Calculated properties

At the DFT (LDA) level, wurtzite beryllium sulphide shows a unit cell volume (Z = 2) of 55.56 Å³ and a volume per atom of 13.89 Å³.
At the r²SCAN+rVV10 level, CsLaCuTe$_3$ (space group Cmcm) shows a unit cell volume (Z = 4) of 875.5 Å³.
At the r²SCAN+rVV10 level, WO$_2$I$_2$·H$_2$O (space group Pmn2$_1$) shows a unit cell volume of 296.6 Å³ and a number of formula units Z of 2.
At the HSEsol level, Ir$_2$Si (space group Fm$\bar{3}$m) shows a unit cell volume of 172.0 Å³ and a number of atoms in the cell of 12.
According to DFT-r2SCAN, Ca2N2I (space group C2/c) has a unit cell volume (Z = 4) of 403.4 Å³.
According to MACE-MPA-0 (machine-learned potential), Mg$_4$HfAg$_5$ (space group P4/mmm) has a unit cell volume (Z = 1) of 187.4 Å³.
At the r²SCAN+rVV10 level, C8H15B9O2Ru (space group P21) shows a unit cell volume of 644.7 Å³, a number of atoms in the cell of 70 and a volume per atom of 9.210 Å³.
At the DFT-PBEsol level, MgCd$_2$ZnTe$_3$S (space group P1) shows a unit cell volume (8 atoms) of 236.9 Å³.
According to DFT-r2SCAN, YMoN$_3$ (space group Ama2) has a unit cell volume of 292.2 Å³ and a number of formula units Z of 4.
According to rVV10, ordered GaSe$_{0.5}$S$_{0.5}$ (space group P2/m) has a unit cell volume of 193.3 Å³ and a number of atoms in the cell of 8.
At the DFT-PBEsol level, Hf$_7$Te (space group Fm$\bar{3}$m) shows a unit cell volume of 673.1 Å³ and a number of formula units Z of 4.
At the PBE+D3(BJ) level, As$_2$Sb$_2$Se$_3$Te$_3$ (space group Cm) shows a unit cell volume (20 atoms) of 537.0 Å³.
At the DFT-r2SCAN level, PdCrSe$_4$ (space group Imma) shows a unit cell volume of 523.0 Å³, a number of formula units Z of 4 and a volume per atom of 21.79 Å³.
According to HISS, ZrTa3Al2 (space group Fmm2) has a unit cell volume (24 atoms) of 425.5 Å³.
According to DFT-r2SCAN, Nb$_5$Al$_3$ (space group I4/mcm) has a unit cell volume (Z = 4) of 550.6 Å³.
According to BEEF-vdW, CoNiAuAgSn$_4$ (space group Cm) has a unit cell volume of 331.8 Å³ and a number of atoms in the cell of 16.
According to vdW-DF-cx, CuZn (space group R$\bar{3}$m) has a unit cell volume (hexagonal axes) of 74.80 Å³, a number of atoms in the cell of 6 and a volume per atom of 12.47 Å³.
According to DFT-r2SCAN, Pb$_4$SnS$_3$Te$_2$ (space group I4mm) has a unit cell volume of 591.6 Å³, a number of atoms in the cell of 20 and a volume per atom of 29.58 Å³.
According to DFT-r2SCAN, 6H-SiC (space group P63mc) has a unit cell volume of 124.0 Å³ and a number of atoms in the cell of 12.
At the r²SCAN+rVV10 level, Cu$_3$Mn$_2$O$_4$F$_2$ (space group C2/m) shows a unit cell volume of 249.3 Å³ and a number of formula units Z of 2.
At the DFT-r2SCAN level, MoSi (space group P4/nmm) shows a unit cell volume of 55.68 Å³, a number of formula units Z of 2 and a volume per atom of 13.92 Å³.
At the DFT-r2SCAN level, SrTi2ZrO6 (space group P4/mmm) shows a unit cell volume (10 atoms) of 115.9 Å³.
At the DFT-HSE06 level, MgC2 (space group C2/m) shows a unit cell volume of 145.2 Å³, a number of atoms in the cell of 12 and a volume per atom of 12.10 Å³.
At the HSEsol level, Cu$_2$Si$_2$S$_5$ (space group C2) shows a unit cell volume (Z = 2) of 330.7 Å³.